[PET-OMat-S (machine-learned potential)] K2PbHfSe4 in P2/m: lowest optical phonon at the zone centre (negative if imaginary) = 23.36 cm⁻¹
[r2SCAN+rVV10 with dielectric-dependent hybrid r2SCAN band edges] AlInAs2(001) [zincblende (100)]/GaAs(100) heterojunction, lattice match 2 (remark: not checked against measurements): valence offset (film less substrate) = -0.22 eV, conduction offset (film less substrate) = 0.02 eV